DFT results

We ran r2SCAN with HSE06 band edges on a substitutional F impurity at the O site (F_O) in ilmenite-type zinc metastannate and found that its transition level ε(+/0) measured from the VBM is 3.34 eV and its donor ionization energy (+/0) is 0.02 eV.

When triclinic Li₃B₇O₁₂ (P-1, #2) is calculated with r2SCAN, the shear modulus of elasticity is 38.8 GPa, the Young's modulus is 96.9 GPa, the Poisson's ratio is 0.25, the ρ_calc is 2.32 g/cm^3, the bulk modulus (K) is 56.7 GPa and the universal anisotropy factor AU is 2.8.

We ran HSE06 on a thin (11-20)-oriented layer of InAuSc (thickness ≈ 9 Å, Al substituted for the outermost In) and found that its density of states N(E) averaged over approximately EF ± 0.2 eV is 0.683 states/eV per atom.

We ran r2SCAN on hexagonal CuHfGe (P6₃/mmc, #194) and found that its Hf 5d PDOS at EF (states/eV/Hf atom) is 0.64, its Cu 3d PDOS at EF (states/eV/Cu atom) is 0.076, its Ge 4s PDOS at EF (states/eV/Ge atom) is 0.007 and its Ge 4p PDOS at EF (states/eV/Ge atom) is 0.12.

When tetragonal NiCo₂Mn (P4/mmm, #123) is calculated with PBEsol+DMFT, the largest lasting magnetic moment of any d shell in the paramagnetic regime is 2.476 Bohr magnetons and the largest instantaneous d-shell magnetic moment is 2.981 Bohr magnetons.

We ran HSE06 on B20 RuGe (P213) and found that its high-frequency relative permittivity is 22.9, its real part of the refractive index is 4.79, its Δn is 0.000, its below-gap reflectance is 0.428 and its αe is 6.00 Å³ per formula unit.

When tetragonal GaTlCs₂Cl₆ (P4/mmm, #123) is calculated with r2SCAN, the volume per atom is 31.4 Å³/atom.

When a substitutional Pr impurity at the K site (Pr_K) in monoclinic KH₃Se₂O₈ (P2₁/c, #14) (host decomposition products as atomic reservoirs) is calculated with r2SCAN with HSE06 band edges (remark: further charges may be stable), the formation energy (EF = Eg/2) is 2.27 eV.

When amorphous 66.7In₂O₃–33.3SnO₂ (mol%) is calculated with r2SCAN+rVV10 (remark: a learned potential made the glass), the density d is 6.80 g/cm^3.

We ran r2SCAN on monoclinic Al₅Zn₂Hf (C2/m, #12) and found that its ε1 at 633 nm is -1.8 and its optical dielectric constant (imaginary part, 633 nm) is 38.

We ran r2SCAN on cubic Pd₃CrH (Pm-3m, #221) and found that its magnetic moment is 0.00 μB per atom.

We ran r2SCAN+rVV10 on triclinic CoSiTe₄ (P1, #1) and found that its formation energy is -0.12 eV/atom.

We ran r2SCAN on Ag3RuF6 (P21/c) and found that its energy above the convex hull is 41 meV atom⁻¹, its cohesive energy of the solid is 3.48 eV/atom and its ρ_calc is 6.32 g/cm^3.

When wurtz-stannite CdCu₂SiSe₄ is calculated with r2SCAN (remark: signs depend on the cell's orientation), the piezoelectric strain constant d15 is 4.0 pC/N, the piezoelectric strain constant d24 is 2.7 pC/N, the piezoelectric strain constant d31 is 1.4 pC/N, the piezoelectric strain constant d32 is 1.9 pC/N and the piezoelectric strain constant d33 is -2.7 pC/N.

When tetragonal Ga₂MgGeN₄ (I-42m, #121) is calculated with r2SCAN, the formation energy is -0.66 eV/atom.

We ran r2SCAN on rhombohedral AuIr₂Si₄ (R-3m, #166) and found that its electronic density of states N(EF) with SO coupling is 0.34 per eV per atom.

When monoclinic BiPdY₄ (P2₁/m, #11) is calculated with r2SCAN, the total spin moment (SOC included) is 0.44 μB per formula unit.

When Ca7ZrN6 (Ibam) is calculated with r2SCAN, the average QTAIM atomic volume of Ca is 14.0 Å^3, the average QTAIM atomic volume of Zr is 13.0 Å^3 and the average QTAIM atomic volume of N is 21.9 Å^3.

We ran r2SCAN+rVV10 with HSE06 band edges on S vacancy in bismuthinite (Bi2S3) (Pnma) (site 4c at 0.21 0.25 0.31, in the growth that favours it most) (remark: further charges may be stable) and found that its formation energy (EF = Eg/2) is 0.06 eV.

When tetragonal Co₅Mn₂Ti (I4/mmm, #139) is calculated with r2SCAN, the ε1 at 633 nm is 0.40 and the optical dielectric constant (imaginary part, 633 nm) is 22.

We ran r2SCAN on a thin (10-11)-oriented layer of Ga₂Fe₃ (thickness ≈ 8 Å, Ru substituted for the outermost Fe) and found that its density of states N(E) averaged over approximately EF ± 0.2 eV is 0.615 states/eV per atom, its spin polarization near EF is -30.28 % and its max. atomic spin moment ms is 2.690 Bohr magnetons.

When LiBH4 (Pnma) is calculated with r2SCAN, the electron effective mass mn* (density of states) is 2.3 m₀, the effective conduction band density of states (300 K) is 8.5e+19 per cm³, the energy separation to the next conduction band is 0.00 eV, the valence-band hole effective mass is 2.6 m₀, the density of states effective mass of holes is 3.0 m₀ and the effective density of states at the valence band edge at 300 K is 1.3e+20 per cm³.

We ran HSE06 on a substitutional N impurity at the O site (N_O) in wollastonite-type calcium metagermanate (atomic position 2i: 0.26, 0.32, 0.27) and found that its zero-phonon energy for hole capture at a centre of charge -1 is 2.81 eV, its relaxation energy for hole capture in charge state -1 is 1.29 eV, its ⟨ħω⟩ (h⁺ capture, initial q = -1) is 62 meV, its lower bound on the Huang–Rhys factor S for hole capture in charge state -1 is 20.9, its classical hole capture barrier from the configuration coordinate diagram (initial charge -1) is 0.44 eV and its peak emission energy Eem for hole capture at charge -1 (if radiative) is 1.51 eV.

When cubic VSr₂H₆ (Fm-3m, #225) is calculated with r2SCAN, the NN V–H separation is 1.82 Å and the NN Sr–H separation is 2.72 Å.

We ran HSE06 on monoclinic V₃NbO₈ (Cm, #8) and found that its formation energy is -2.68 eV/atom.

When tetragonal Ga₅CrTi₂ (P4/mmm, #123) is calculated with PBEsol, the bulk modulus is 133 GPa.

When Pa-3 RuS₂(100) grown on Fm-3m NaCl(100) is calculated with r2SCAN+rVV10, the work of interfacial separation is 0.628 J m⁻², the minimum atom–atom distance between film and substrate is 2.68 Å and the interface dipole potential is 1.44 eV.

When tetragonal In₂ZnGeN₄ (I-42m, #121) is calculated with r2SCAN, the formation energy is -0.17 eV/atom.

We ran r2SCAN+rVV10 on CaYCuTeSe2 (Cmcm) (remark: without LO-TO splitting) and found that its top zone-centre optical mode is 217 cm^-1.

We ran r2SCAN on Hf6PtSn2 (P-62m) and found that its ε1 at 633 nm is 0.19 and its optical dielectric constant (imaginary part, 633 nm) is 22.

When monoclinic Tb(SO₄)F·H₂O (P2₁/c, #14) is calculated with r2SCAN, the NN H–O separation is 0.97 Å, the NN S–O separation is 1.46 Å and the NN Tb–F separation is 2.22 Å.

We ran r2SCAN on monoclinic Cr₅RbSe₈ (C2/m, #12) (at T = 600 K) and found that its frequency below which phonons contribute 50% of κL is 64 cm^-1 and its frequency below which phonons contribute 90% of κL is 142 cm^-1.